First-principles data

Al3 Mo1 Ti4 [P4/mmm]
functional: PBEsol
ΔHf: -0.33 eV/atom

In2 Sn1 Te1 [I-42d]
functional: HSE06+D3
ΔHf: -0.13 eV/atom

Ga1 H4 In1 P4 Zn1 [I-4]
functional: HSE06
ΔHf: -0.23 eV/atom

Al2 Ba1 O8 Ti2 [P-3]
functional: PBEsol
ΔHf: -3.09 eV/atom

Ba2 O6 Sn1 Zr1 [I4/m]
functional: vdW-DF-cx
ΔHf: -3.06 eV/atom

Te6 V2 W1 [C2/m]
functional: r2SCAN+rVV10
ΔHf: -0.27 eV/atom

Co1 Mg1 Si1 [P4/nmm]
functional: r²SCAN
ΔHf: -0.32 eV/atom

At6 Cs2 Li1 Yb1 [Fm-3m]
functional: r2SCAN+rVV10
ΔHf: -1.33 eV/atom

C34H32CoN6O6 [P-1]
functional: r2SCAN+rVV10
ΔHf: -0.16 eV/atom

ilmenite-type magnesium metagermanate [R-3]
functional: PBEsol
ΔHf: -2.27 eV/atom
experiment: MgGeO3 (phase not stated): formation enthalpy -1208.3 kJ/mol (298 K)

C3 Mo1 Si1 Ti1 [P3m1]
functional: PET-OMat-S (machine-learned potential)
ΔHf: 0.11 eV/atom

HfMnRu2 [P4/mmm]
functional: r²SCAN
ΔHf: -0.48 eV/atom

TiW5Al2 [P-4m2]
functional: PBEsol
ΔHf: -0.13 eV/atom

CsMnIn2Cl5 [I4/mcm]
functional: r2SCAN+U+rVV10
ΔHf: -1.47 eV/atom

C3 Hf3 N3 Sc2 Y1 [Cm]
functional: HSE06
remark: doubtful: it includes the strain energy of another functional's geometry
ΔHf: -1.45 eV/atom

Sr2AgF7 [C2/c]
functional: r²SCAN
ΔHf: -3.03 eV/atom

C1 Ga2 La2 Ru2 [C2/m]
functional: r²SCAN
ΔHf: -0.60 eV/atom

Se2 Te2 Ti3 [C2/m]
functional: r²SCAN
ΔHf: -1.05 eV/atom

Li6I5Br [C2/m]
functional: r2SCAN+rVV10
ΔHf: -1.42 eV/atom

MnPt [P4/mmm]
functional: vdW-DF2
ΔHf: -0.47 eV/atom

In1 La4 Pd1 [F-43m]
functional: r²SCAN
ΔHf: -0.53 eV/atom

ordered CGe0.5Si3.5 [Imm2]
functional: LDA
remark: doubtful: it includes the strain energy of another functional's geometry
ΔHf: 0.29 eV/atom

Na1 S6 Tl3 U2 [C2/m]
functional: r2SCAN+rVV10
ΔHf: -1.25 eV/atom

TiTe3 [P21/m]
functional: MS1
remark: doubtful: it includes the strain energy of another functional's geometry
ΔHf: -0.53 eV/atom